{"compound": "YRh3Si2", "space_group": "P6/mmm", "method": "DFT (r2SCAN)", "elastic shear modulus [GPa]": 110, "Young's modulus E [GPa]": 277, "Poisson's ratio ν": 0.26, "mass density [g/cm³]": 7.92, "bulk modulus of elasticity [GPa]": 189, "universal anisotropy index (5G_V/GR + KV/KR − 6)": 0.08}
{"compound": "tetragonal Cr2GaGe", "space_group": "P4/nmm, tetragonal", "method": "DFT (r2SCAN)", "mass density [g/cm³]": 6.67, "decomposition energy (negative if stable) [meV per atom]": 56, "cohesive energy (E_coh) [eV per atom]": 3.44, "electronic DOS g(EF) [per eV per atom]": 0.29}
{"compound": "triclinic TlRuH2Cl8", "space_group": "P-1, triclinic", "method": "r2SCAN+rVV10", "average electron effective mass [m0]": 14.00}
{"compound": "monoclinic Rh2Te2IBr", "space_group": "Cm, monoclinic", "system": "at 300 K", "method": "r2SCAN+rVV10", "phonon frequency below which 50% of the heat is carried for a grain size of 100 nm [cm-1]": 52, "phonon frequency below which 90% of the heat is carried for a grain size of 100 nm [cm-1]": 85}
{"compound": "rhombohedral KTbS2", "space_group": "R-3m, rhombohedral", "system": "Ba atom occupying a K lattice site, in the growth that favours it most", "method": "r2SCAN+rVV10 with HSE06 band edges", "formation energy (EF = Eg/2) [eV]": -1.00}
{"compound": "orthorhombic Ba3Sn4Bi4", "space_group": "Immm, orthorhombic", "method": "r2SCAN+rVV10", "volume-normalised absorption cross-section of a small spherical particle in water over 400–700 nm [μm²/μm³]": 14, "volume-normalised absorption cross-section of a small spherical particle in water over 700–1350 nm [μm²/μm³]": 5.1}
{"compound": "monoclinic Mn3In2F8", "space_group": "C2/m, monoclinic", "method": "r2SCAN+U+rVV10", "single-crystal elastic constant C44 [GPa]": 10.9, "single-crystal elastic constant C55 [GPa]": 7.6, "single-crystal elastic constant C66 [GPa]": 2.8, "single-crystal elastic constant C15 [GPa]": -1.5, "single-crystal elastic constant C25 [GPa]": -2.5, "single-crystal elastic constant C35 [GPa]": -8.6}
{"compound": "triclinic C14H14O4", "space_group": "P-1, triclinic", "method": "r2SCAN+rVV10", "average electron effective mass [m0]": 16.00}
{"compound": "cubic InAs (110)/tetragonal CuInSe2 (110)", "method": "r2SCAN+rVV10", "remark": "this method missed its lab check", "CBO (InAs − CuInSe2) [eV]": -0.11}
{"compound": "orthorhombic AgCuS", "space_group": "Cmcm, orthorhombic", "method": "DFT (r2SCAN)", "ΔHf [eV per atom]": -0.2}
{"compound": "orthorhombic Cu2Cr2O7", "space_group": "Fdd2, orthorhombic", "method": "r2SCAN+U", "net spin moment [Bohr magnetons per atom]": 0.0}
{"compound": "MoPt2-type WPt2", "system": "(001) slab, terminated by Pt over W", "method": "DFT (r2SCAN)", "electron work function [eV]": 5.5}
{"compound": "bixbyite Sc2O3", "system": "vacancy-Si pair (v_Sc–Si_Sc)", "method": "hybrid DFT (HSE06)", "remark": "the host may rearrange around Si_Sc–v_Sc(+2)", "total magnetic moment in charge state +2 [μB]": 2}
{"compound": "cubic Li6O(AsO4)Cl", "space_group": "F-43m, cubic", "method": "diffusion Monte Carlo on cohesion (with LDA's fixed nodes)", "atomisation energy per atom calculated with diffusion QMC [eV per atom]": 4.25}
{"compound": "Cs2Ag3CeF12", "space_group": "C2", "method": "DFT (r2SCAN)", "effective mass of holes in the b direction [m0]": 3.3, "hole effective mass along a [m0]": 3.9}
{"compound": "Ta (110) on a Li2O (111) substrate", "method": "r2SCAN+rVV10 with HSE06 band edges", "ΦBn [eV]": 5.08}
{"compound": "Th3P4-type Th3As4", "system": "neutral missing Th atom, Th-rich", "method": "r2SCAN+rVV10", "formation energy of the unrelaxed defect [eV]": 7.36, "change in total magnetic moment [μB]": 0.0}
{"compound": "monoclinic Ge(SO4)2", "space_group": "C2/m, monoclinic", "method": "r2SCAN+rVV10", "m* of holes at 2° from the normal to (001) [m0]": 4.5, "hole effective mass mh* at 2° from [100] [m0]": 8.2, "effective mass of holes in the b direction [m0]": 15}
{"compound": "monoclinic Ba3Sr5MnTi7O24", "space_group": "Cm, monoclinic", "method": "r2SCAN+U", "K/μ": 1.58, "longitudinal elastic wave velocity (vl) [km/s]": 6.95, "vt [km/s]": 4.07, "average speed of sound [km/s]": 4.51, "Debye temperature θD [K]": 584, "minimal lattice thermal conductivity (k_min) [W/mK]": 1.6}
{"compound": "Y2NbC2", "space_group": "C2/c", "method": "DFT (r2SCAN)", "absorptive part ε2 of the interband dielectric function averaged from 800 to 2500 nm": 23}
{"compound": "orthorhombic Ba5(BO3)3(CN)", "space_group": "C2221, orthorhombic", "method": "DFT (r2SCAN)", "single-crystal elastic constant C11 [GPa]": 124, "single-crystal elastic constant C12 [GPa]": 44.7, "single-crystal elastic constant C13 [GPa]": 52.3, "single-crystal elastic constant C22 [GPa]": 92.5, "single-crystal elastic constant C23 [GPa]": 46.7, "single-crystal elastic constant C33 [GPa]": 99.7}
{"compound": "Be2SSe", "space_group": "P-4m2", "system": "at 8 GPa", "method": "DFT (r2SCAN)", "remark": "without LO-TO splitting", "highest phonon wavenumber at q = 0 (without LO–TO splitting) [cm-1]": 679}
{"compound": "triclinic C24H16Br4Cu2FeN8", "space_group": "P-1, triclinic", "method": "r2SCAN+rVV10", "Vzz at the Cu nucleus [×10²¹ V/m²]": 16.0, "quadrupole asymmetry parameter for copper": 0.31, "unsigned quadrupole coupling constant (QCC) of Cu [MHz]": 85.2, "highest Cu NQR frequency [MHz]": 43.3, "Vzz at the Fe nucleus [×10²¹ V/m²]": 3.91, "quadrupole asymmetry parameter for iron": 0.54}
{"compound": "tetragonal Sr2LaGaO", "space_group": "P4/mmm, tetragonal", "method": "r2SCAN+rVV10", "Re(ε) at 633 nm": -0.12, "imaginary part of the dielectric function at 633 nm": 16}
{"compound": "orthorhombic Hf5In", "space_group": "Cmmm, orthorhombic", "method": "MACE-MPA-0 (machine-learned potential)", "atomic volume [A^3/atom]": 22}
{"compound": "Pt3Sn(111) on Al2O3(11−20) (corundum structure)", "method": "r2SCAN+rVV10", "remark": "this method failed a lab check: a work of adhesion's change between two substrates", "work of separation (WoS) [J/m²]": 0.850, "min(W_sep, 2γ_metal) [J/m²]": 0.851, "wetting angle θ [degrees]": 120}
{"compound": "tetragonal Pr2Pd2Pb", "space_group": "P4/mbm, tetragonal", "method": "DFT (r2SCAN)", "plasma frequency [eV]": 3.76, "rms electron group velocity at EF [×10⁵ m/s]": 5.02, "product of electrical resistivity ρ and carrier mean free path λ [×10⁻¹⁶ Ω m²]": 18.8, "plasma frequency along the direction where it is lowest [eV]": 3.27, "maximum Drude plasma frequency [eV]": 4.57, "ρλ product along the best axis [×10⁻¹⁶ Ω m²]": 15.2}
{"compound": "monoclinic In5Te6", "space_group": "C2/m, monoclinic", "method": "r2SCAN+rVV10", "per-atom electron population of the occupied In(5s) states": 1.3, "occupied In 5s band center relative to the Fermi level [eV]": -5.27, "per-atom electron population of the occupied In(5p) states": 1.7, "per-atom electron population of the occupied Te(5s) states": 1.7, "occupied Te 5s band center relative to the Fermi level [eV]": -11.42, "per-atom electron population of the occupied Te(5p) states": 4.3}
{"compound": "PdAu3Ga3", "space_group": "C2/m", "method": "DFT (r2SCAN)", "Bader partial charge averaged over Pd sites [e]": -0.40, "Bader partial charge averaged over Au sites [e]": -0.52, "Bader partial charge averaged over Ga sites [e]": 0.66}
{"compound": "cubic Y4Pd12Cu", "space_group": "Im-3m, cubic", "method": "DFT (r2SCAN)", "Y 4d partial density of states at the Fermi level per eV per Y atom": 0.30, "Pd 4d partial density of states at the Fermi level per eV per Pd atom": 0.092, "Cu 3d partial density of states at the Fermi level per eV per Cu atom": 0.29}
{"compound": "cubic LaY3O6", "space_group": "Ia-3, cubic", "system": "neutral missing O atom, O-rich", "method": "DFT (r2SCAN)", "formation energy of the unrelaxed defect [eV]": 7.07, "change in total magnetic moment [μB]": 0.0}
{"compound": "monoclinic CsSc5Se8", "space_group": "C2/m, monoclinic", "method": "hybrid DFT (HSE06)", "computed min. direct gap [eV]": 2.11, "computed electronic band gap Eg with SOC included [eV]": 1.82}